Calculated properties

crystal & symmetry & method & remark & density of states within about 0.2 eV of the Fermi level [states/eV per atom] \\
\hline
ZnLa3O & Pm-3m & DFT-r2SCAN & doubtful & 0.610 \\